Formula; Space group; Method; Result
monoclinic NaScAs2O7; #5; r²SCAN; "mean phonon frequency (Na) 180 cm-1; mean phonon frequency (Sc) 285 cm-1; mean phonon frequency (As) 330 cm-1; mean phonon frequency (O) 461 cm-1"
SrY2S4; Pnma; r²SCAN; "mean phonon frequency (Sr) 105 cm-1; mean phonon frequency (Y) 148 cm-1; mean phonon frequency (S) 222 cm-1"
Zn2Ti3O8; P4332; r²SCAN; "mean phonon frequency (Zn) 186 cm-1; mean phonon frequency (Ti) 306 cm-1; mean phonon frequency (O) 455 cm-1"
orthorhombic silicon diselenide; -; r2SCAN+rVV10; "mean phonon frequency (Si) 369 cm-1; mean phonon frequency (Se) 141 cm-1"